{"compound": "C12H15Cl3", "space_group": "P-1", "method": "r2SCAN+rVV10 shifted to the HSE06 gap", "onset of direct absorption at 1 per μm [eV]": 4.55, "calculated onset above band gap [eV]": 0.21, "onset of direct absorption at 10 per μm [eV]": 4.61, "direct absorption at 589 nm [per μm]": 0.00, "efficiency of an ideal solar cell 0.5 μm thick by direct absorption [%]": 0.0}
{"compound": "Al3Hf2", "space_group": "Fdd2, orthorhombic", "method": "DFT (PBEsol)", "volume [Å³ per atom]": 17.7}